ordered In0.25Ga0.75Se0.75S0.25 (Pm, no. 6), sheet, 1L | HSE06+D3 | cleavage energy 0.22 J/m2
AgCdCl4 (P2_1/c, no. 14) | r2SCAN+rVV10 | volume 24.0 Å³/atom
MnAl2SeS3 (P1, no. 1) | r2SCAN and HSE06 | largest longitudinal e 0.21 C/m² | largest longitudinal d 3.3 pC/N | largest shear d 8.0 pC/N | size of hydrostatic d 0.1 pC/N | largest longitudinal g 50.3 mV m/N | largest thickness coupling k2 0.7 %
Sc4Cu7Be (P-3m1), (0001) surface | r²SCAN | surface energy 1.59 J/m2
Zr4PSe5 (100) surface (C2/m, no. 12), terminated by 2 Se over Zr | r²SCAN | outer atoms move out from slab middle (Se) 0.07 Å
P63/mmc Ru(0001) on P-3m1 La2O3(0001) | r2SCAN+rVV10 with HSE06 band edges (remark: this method failed a lab check: a barrier's change between two metals on one substrate) | electron barrier 2.31 eV | hole barrier 2.97 eV
CsBaAs (P4/nmm, no. 129) | PET-OMat-S+D3(BJ) (machine-learned potential) | lowest optical phonon at the zone centre (negative if imaginary) 35.50 cm⁻¹
ScInS3 (P2_1/m, no. 11), sheet, thickness of 2 layers | HSEsol | calculated band gap 2.89 eV